1. cubic RaPo [Fm-3m, No. 225]: r²SCAN, from the elastic constants longitudinal sound speed of a polycrystal 2.52 km/s, shear sound speed of a polycrystal 1.44 km/s, Debye temperature from the elastic constants 125 K